Computed values

| Compound | Symmetry | Functional | Result |
|---|---|---|---|
| FeSb2F8 | P-1 | r2SCAN+U+rVV10 | Neel temperature 1.7 K; mean field temperature 3.2 K; Curie Weiss temperature -2.7 K; magnon bandwidth 0.54 meV; fastest magnon speed 0.38 km/s; slowest magnon speed 0.06 km/s |
| K4Mn3F10 | I4/mmm | r2SCAN+U | Neel temperature 65 K; mean field temperature 113 K; Curie Weiss temperature -120 K; magnon bandwidth 12 meV; fastest magnon speed 4.5 km/s |